Computed values

* Ag1 In1 Se1 Te1 [R3m], -2.4% biaxial strain in the (0001) plane: DFT-r2SCAN strain normal to the (0001) plane 2.512 %
* ordered W₀.₇₅Mo₀.₂₅S₀.₇₅Se₁.₂₅ [P3m1], -1% biaxial strain in the (0001) plane: r2SCAN+D3(BJ) strain normal to the (0001) plane 0.399 %
* MnTeS2 [R-3m], -2% biaxial strain in the (0001) plane: DFT-PBEsol strain normal to the (0001) plane 1.230 %